Calculated properties

In experiments on N2H5Br(HBr) (solid), the formation enthalpy is -64.8 kcal/mol (298 K). According to r2SCAN+D4, NH3Br (R3m) has an E_form of -0.31 eV/atom.
According to HSE06+D3, TiGeBr6 (C2, No. 5) has an E_form of -1.00 eV/atom.
At the DFT (r2SCAN) level, inverse perovskite Ti3InN shows an E_form of -0.98 eV/atom.
According to DFT (r2SCAN), FeCoP2 (Pmn2_1, No. 31) has an E_form of -0.48 eV/atom.
According to r2SCAN+rVV10, La2PBr2 (P-3m1, No. 164) has an E_form of -2.07 eV/atom.
At the DFT (PBEsol) level, K4H3Br (Pm-3m, No. 221) shows an E_form of -0.56 eV/atom.
According to PET-OMat-S (machine-learned potential), Ti2CN (R-3m) has an E_form of -1.37 eV/atom.
At the r2SCAN+U level, W2MoO6 (P4_2/mnm, No. 136) shows an E_form of -2.06 eV/atom.